{"compound": "Y₁₀Bi₃Te₃", "space_group": "P-62m, hexagonal", "method": "r2SCAN+rVV10", "E_hull [meV per atom]": 45, "cohesive energy [eV per atom]": 4.67, "D(EF) [per eV per atom]": 0.46, "unrenormalized Sommerfeld coefficient γ0 [mJ/(mol K²)]": 17.1, "crystallographic density Dx [g/cm³]": 7.08, "ΔHf (incl. SOC) [eV per atom]": -0.985}